ordered AuGaSe$_{1.5}$S$_{0.5}$ (Cm)
functional: PBEsol
longitudinal speed of sound in a polycrystal: 2.561 km/s
transverse speed of sound in a polycrystal: 1.209 km/s
elastic Debye temperature: 138.3 K

Mg$_3$IrO$_6$ (R-3), calculated at 600 K
functional: r2SCAN
median free path (heat carriers): 17 nm
median speed (heat carriers): 3.3 km/s
median lifetime (heat carriers): 4.7 ps

NbCoAl$_5$ (P4/mmm)
functional: r2SCAN
reflectance (450 nm): 43 %
reflectance (550 nm): 46 %
reflectance (633 nm): 50 %
reflectance (650 nm): 50 %

CuFeCr4Se8 (F-43m)
functional: r2SCAN
energy above hull: 0.0 meV/atom
cohesive energy: 3.78 eV/atom
density: 5.59 g/cm³

TaNb$_2$Fe$_8$Al (P3m1)
functional: r2SCAN
log moment slope with log volume: 1.39
hydrostatic bulk modulus: 168 GPa

La$_2$FeRhSi$_2$ (P-4m2)
functional: r2SCAN
largest spin moment within a sphere: 2.30 μB

Na$_4$MgSi$_2$Se$_6$ (C2), holes
functional: r2SCAN with spin–orbit coupling
Seebeck coefficient at 600 K (doping 1e+18 per cm³): 735 μV/K
Seebeck coefficient at 600 K (doping 1e+19 per cm³): 537 μV/K
Seebeck coefficient at 600 K (doping 1e+20 per cm³): 340 μV/K
Seebeck coefficient at 600 K (doping 1e+21 per cm³): 146 μV/K

Sr2Si2Se5 (P21/c), Cl on Se's site, site 4e at 0.33 0.51 0.29, in the growth that favours it most
functional: r2SCAN+rVV10 with HSE06 band edges
formation energy with Fermi level at valence band top (charge +1): -0.93 eV
formation energy with Fermi level at valence band top (charge -1): 3.82 eV